{"compound": "In2GaN3", "space_group": "Imm2, no. 44", "method": "PET-OMAD-S (machine-learned potential)", "volume [A^3/atom]": 14.0}